Calculated properties

Q: What does DD-RSH-CAM give for a S-for-N substitution (S_N) in orthorhombic Ba2VN3 (Cmce) (on the 8f position with (x, y, z) = (0, 0.1, 0.37)) (remark: further charges may be stable)?
A: The trap level E_t − E_v (0/1+) is 1.64 eV.

Q: What does HSE06 give for a La-for-Sr substitution (La_Sr) in monoclinic SrSnV2O8 (C2/c) (remark: further charges may be stable)?
A: The trap level E_t − E_v (0/1+) is 3.78 eV and the trap depth E_c − E_t (0/1+) is 1.08 eV.

Task: estimate the HSE06 result for H vacancy in Ba(OH)Br (Pnma).
Answer: trap level E_t − E_v (0/1+) 0.57 eV, trap depth E_c − E_t (0/1+) 5.17 eV, trap level E_t − E_v (1-/0) 2.29 eV and trap depth E_c − E_t (1-/0) 3.46 eV

Task: estimate the HSE06 result for F on O's site in Na4MgTeO6 (C2) (site 4c at 0.24 0.35 0.71).
Answer: trap level E_t − E_v (0/1+) 3.40 eV, trap depth E_c − E_t (0/1+) 1.21 eV, trap level E_t − E_v (1-/0) 3.74 eV and trap depth E_c − E_t (1-/0) 0.87 eV